crystal	space group	theory	result
CuB2O4	I-42d	r2SCAN meta-GGA	m_h (∥ ab) 3.8 m0; hole eff. mass (c direction) 2.0 m0
C2H6NaO3PSe	P2_1/c, monoclinic	r2SCAN+rVV10	hole eff. mass (c direction) 4.0 m0; hole mass along the b-axis 6.4 m0